r2SCAN+rVV10 gives Bi4 S1 Te5 [Cm, No. 8] a magnetic moment per formula unit of 0.00 μB. DFT-r2SCAN gives LaNi2GeH [Cmcm] a magnetic moment per formula unit of 0.00 μB.